compound	symmetry	functional	result
CaCu2SnS4	I-42m	DFT (r2SCAN)	average Bader volume of Ca 15.1 Å³; average Bader volume of Cu 15.2 Å³; average Bader volume of Sn 18.7 Å³; average Bader volume of S 28.4 Å³
ZrTiSe4	P2/m	r2SCAN+rVV10	exfoliation energy 19.9 meV/Å²; exfoliation energy without dispersion correction 4.82 meV/Å²
NbIrSi	F-43m	hybrid DFT (HSE06)	isotropic aggregate VP 5.953 km/s; S-wave velocity of the polycrystalline material 3.121 km/s; θD^el 403.8 K
LaCuAsO	P4/nmm	hybrid DFT (HSE06)	calculated Eg 0.00 eV